Mg4SSe2Te [Ama2] by BLYP => cell volume V 912.2 Å³, number of formula units Z 4
CuAu-type CuInTe2 by MS0 => cell volume V (4 atoms) 119.0 Å³, volume per atom 29.75 Å³
wolframite-type MgWO4 by PBEsol => cell volume V 131.4 Å³, number of formula units Z 2
sodium indium phosphide Na3InP2 [Ibam, orthorhombic] by MACE-MPA-0 (machine-learned potential) => cell volume V 612.1 Å³, number of atoms in the cell 24, volume per atom 25.50 Å³
intermetallic CdZn7 [Fm-3m, cubic] by BLYP => cell volume V 568.7 Å³, number of formula units Z 4, volume per atom 17.77 Å³
mercury cadmium telluride HgCd4Te5 [R3m, rhombohedral] by r2SCAN+rVV10 => cell volume V (hexagonal axes, 30 atoms) 1039 Å³, volume per atom 34.63 Å³
P2OTe2 [P4/nmm] by PBE+D3(BJ) => cell volume V 196.3 Å³, number of atoms in the cell 10
HfGeO4 [I41/amd, tetragonal] by r2SCAN => cell volume V 278.4 Å³, number of formula units Z 4, volume per atom 11.60 Å³
NiAl2 [Fm-3m] by LDA => cell volume V 173.5 Å³, number of formula units Z 4, volume per atom 14.45 Å³
BaSr2RhO5 [Immm] by LDA => cell volume V (18 atoms) 259.2 Å³, volume per atom 14.40 Å³
strontium niobium gallium oxide Sr2NbGaO6 [Fm-3m, cubic] by PBE => cell volume V (40 atoms) 505.8 Å³
BaCd2Sb2 [P-3m1] by r2SCAN => cell volume V (5 atoms) 163.9 Å³
scandium rhodium cobalt silicide ScRhCoSi2 [C2, monoclinic] by PBEsol => cell volume V (30 atoms) 427.9 Å³, volume per atom 14.26 Å³
Hf2Nb2CN3 [P-3m1, trigonal] by PBEsol => cell volume V 88.86 Å³, number of formula units Z 1, volume per atom 11.11 Å³
In3Ga4P3Sb4 [R3m, rhombohedral] by BEEF-vdW => cell volume V (hexagonal axes) 1221 Å³, number of formula units Z 3, volume per atom 29.07 Å³
hexagonal ZrO by TPSS => cell volume V 77.34 Å³, number of atoms in the cell 6
CsCuClI [Cmcm, orthorhombic] by BEEF-vdW => cell volume V 577.7 Å³, number of formula units Z 4, volume per atom 36.10 Å³
potassium strontium niobium oxide KSr2Nb3O10 [P4/mmm, tetragonal] by SevenNet-l3i5 (machine-learned potential) => cell volume V 245.0 Å³, number of formula units Z 1
SrHOBr [C2/m] by r2SCAN => cell volume V 332.3 Å³, number of formula units Z 4
beryllium thallium chloride BeTlCl3 [C2/m, monoclinic] by PET-OMat-S (machine-learned potential) => cell volume V (Z = 4) 553.9 Å³
niobium tungsten silicide NbWSi [P-62m, hexagonal] by PET-OMat-S (machine-learned potential) => cell volume V 141.0 Å³, number of atoms in the cell 9
CsClI6 [R-3m, rhombohedral] by PET-MAD-S 1.6 (machine-learned potential) => cell volume V (hexagonal axes, 24 atoms) 1121 Å³
ZrTaP [P-62m] by MACE-MPA-0 (machine-learned potential) => cell volume V (9 atoms) 151.6 Å³, volume per atom 16.85 Å³
intermetallic MgRhIn [Fdd2, orthorhombic] by r2SCAN => cell volume V 410.6 Å³, number of atoms in the cell 24, volume per atom 17.11 Å³
full-Heusler Fe2VSi by r2SCAN => cell volume V (Z = 4) 178.4 Å³
rubidium magnesium scandium fluoride RbMgScF6 [Imma, orthorhombic] by r2SCAN => cell volume V (Z = 4) 581.8 Å³, volume per atom 16.16 Å³
intermetallic BaLa2Co [P-3m1, trigonal] by MACE-MPA-0 (machine-learned potential) => cell volume V (4 atoms) 147.2 Å³
tantalum zirconium selenide TaZrSe2 [P-6m2, hexagonal] by SevenNet-0 (machine-learned potential) => cell volume V 90.78 Å³, number of atoms in the cell 4
PdSc8In7F48 [P-1] by r2SCAN => cell volume V 958.7 Å³, number of formula units Z 1
CaPbTi2O6 [Amm2] by r2SCAN => cell volume V 254.6 Å³, number of formula units Z 2, volume per atom 12.73 Å³
RbOH [Pnma] by r2SCAN => cell volume V (12 atoms) 207.5 Å³
cadmium lead arsenide CdPbAs2 [Ama2, orthorhombic] by PBEsol => cell volume V (32 atoms) 946.1 Å³, volume per atom 29.57 Å³